Computed values

Sn2Ti3Zr3P (P-62m), at the lattice parameters of Zr3Ti3Ge2P; r2SCAN (remark: doubtful); resistivity ρ at 300 K 42.9 μΩ·cm
Pd3Te4 (Fd-3m); PBEsol + spin-orbit coupling; resistivity ρ at 300 K 46.0 μΩ·cm
W, [110] axis strained by +2.25%, remaining dimensions unchanged; PBEsol; resistivity ρ at 300 K 5.7 μΩ·cm; vs measured: unstrained W (Im-3m): resistivity = 5.5 μΩ cm (293 K)
RuY2Si (P4/mmm), at the lattice parameters of Y2RuAl; PBEsol; resistivity ρ at 300 K 18.5 μΩ·cm
Ga2CaSi2 (P63/mmc); PBEsol; resistivity ρ at 300 K 38.8 μΩ·cm
ordered Zr0.25Ti0.75Zn (P4mm); PBEsol; resistivity ρ at 300 K 37.1 μΩ·cm
CaGa2 (P63/mmc); PBEsol; resistivity ρ at 300 K 24.7 μΩ·cm
WTiGeSi3 (P4mm); PBEsol; resistivity ρ at 300 K 16.5 μΩ·cm
Ti4Ta2CN2 (C2); PBEsol; resistivity ρ at 300 K 80.8 μΩ·cm
Pd; r2SCAN; resistivity ρ at 300 K 9.5 μΩ·cm; vs measured: resistivity = 11 μΩ cm (bulk value)
NbV3Ta2 (R-3m); PBEsol; resistivity ρ at 300 K 55.9 μΩ·cm
NiScGe (Pnma); r2SCAN; resistivity ρ at 300 K 33.0 μΩ·cm
SnInIr2 (P4/mmm); PBEsol; resistivity ρ at 300 K 10.6 μΩ·cm
B2 InY (Pm-3m); PBEsol; resistivity ρ at 300 K 28.0 μΩ·cm
Al3C (R-3m); r2SCAN; resistivity ρ at 300 K 9.7 μΩ·cm
PtMgAs (F-43m); PBEsol; resistivity ρ at 300 K 25.4 μΩ·cm
LaMgPt4 (F-43m); r2SCAN; resistivity ρ at 300 K 33.0 μΩ·cm
cubic Laves phase Au2Na; r2SCAN; resistivity ρ at 300 K 10.0 μΩ·cm
ordered Hf0.5Zr0.5TaSi (Fmm2); PBEsol; resistivity ρ at 300 K 26.9 μΩ·cm
Ti3N (P6322); r2SCAN; resistivity ρ at 300 K 86.0 μΩ·cm
rock-salt LaO (Fm-3m), (001) in-plane biaxial strain of +3%, no out-of-plane cell relaxation; PBEsol; resistivity ρ at 300 K 19.9 μΩ·cm; vs measured: unstrained LaO (NaCl type, Fm-3m): resistivity = 270 μΩ cm (300 K)
Zr2Sc (I4/mmm); PBEsol (remark: doubtful); resistivity ρ at 300 K 84.4 μΩ·cm
HfTe3 (P21/m); r2SCAN; resistivity ρ at 300 K 120.0 μΩ·cm
YBaSb (P4/nmm), at the lattice parameters of BaCaSb; PBEsol (remark: doubtful); resistivity ρ at 300 K 203.8 μΩ·cm
ordered Ti0.5Hf0.5CuGe2 (P4mm), at the lattice parameters of TiTaCu2Ge4; PBEsol; resistivity ρ at 300 K 23.3 μΩ·cm
CuAu3 (Pm-3m); r2SCAN; resistivity ρ at 300 K 5.0 μΩ·cm; vs measured: resistivity = 3.7 μΩ cm (ordered L1_2, 298 K, phonon part only, residual resistivity subtracted)
Y6Li2N7 (R-3m); PBEsol; resistivity ρ at 300 K 85.0 μΩ·cm
Ga3Zn2La (P6/mmm); PBEsol; resistivity ρ at 300 K 18.5 μΩ·cm
Nb7P4 (C2/m); PBEsol; resistivity ρ at 300 K 93.0 μΩ·cm
MoN (P63/mmc); PBEsol; resistivity ρ at 300 K 14.9 μΩ·cm
Ni2Mg3Gd2 (Cmmm); PBEsol; resistivity ρ at 300 K 27.0 μΩ·cm
ScMg3S4 (Cmmm); PBEsol; resistivity ρ at 300 K 30.5 μΩ·cm